Au9CuAg2 in Cmmm, No. 65, under an applied pressure of 16 GPa / vdW-DF-C09 / theoretical bandgap 0.00 eV
MgPb3Sn2Se6 in P3m1, No. 156, +5.4% shear, axes [11-20] and [1-100] / rSCAN (remark: doubtful: the gap is so narrow that the bands may be crossed or inverted) / theoretical bandgap 0.08 eV
CaIrZnSn in Amm2, No. 38 / r²SCAN / theoretical band gap with SOC 0.00 eV
4H-SiC in P63mc, K on Si's site, site 2a at 0 0 0 / r²SCAN with HSE06 band edges / unpaired electron count at charge 0 3 / unpaired electron count at charge -1 2 / unpaired electron count at charge -2 1 / unpaired electron count at charge -3 0.00
TaP in I4_1md, No. 109, uniaxial strain ∥ [110]: -1.6% / B1WC / strain energy 6.141 meV/atom / uniaxial tensile stress (negative in compression) -7.673 GPa
Bi2Ti2O7 in P41212 / r²SCAN / volume 12.9 Å^3/atom
PbYbF5 in C2/c, No. 15 / r²SCAN / energy separation to the next valence band of the same spin 0.00 eV / magnitude of the VBM offset between spin channels 0.53 eV
V4Mo3Al in Im-3m, No. 229 / r²SCAN / √⟨v_F²⟩ 5.65 10⁵ m/s / ħω_p,a 4.51 eV / ħω_p,b 4.51 eV / plasma energy along the c direction 4.51 eV
In3AsSe3 in Pmn2_1, No. 31 / GW (G₀W₀@r²SCAN) / theoretical direct band gap 1.22 eV / Z_VBM 0.73 / Z(CBM) 0.78 / theoretical band gap with SOC 1.20 eV / theoretical direct band gap with SOC 1.22 eV
SrLaAgTe2Se in Cmcm, No. 63 / r²SCAN+rVV10 / C44 17.4 GPa / C55 23.0 GPa / C66 32.1 GPa
Nb4CuGa in I422, No. 97 / PBEsol / theoretical bandgap 0.00 eV
K3Cu3As2S6 in P-1 / HSE06 / theoretical bandgap 2.64 eV